Simulation summary

BaVO$_2$(PO$_4$) (P2$_1$/c, No. 14), (001)-oriented surface, O termination above BaV, from the bulk band edges by r2SCAN -> surface IP 7.39 eV
La$_3$Pd$_8$Bi$_4$ (Fm-3m, No. 225) by r2SCAN -> magnetic moment per atom 0.00 μB/atom
MgMnFeO$_4$ (P4$_1$22, No. 91) by HSE06 -> calculated band gap 2.17 eV
SrV$_6$O$_{11}$ (Cc, No. 9) by r²SCAN+U -> n-type DOS effective mass 2.4 m₀, effective conduction band density of states (300 K) 9.5e+19 per cm³, splitting between the lowest CB and the next like-spin CB 0.00 eV, energy separation to the opposite-spin conduction band minimum 0.81 eV, effective mass of a hole (m*$_h$) 8.7 m₀, density-of-states mass m$_d$* for holes 9.1 m₀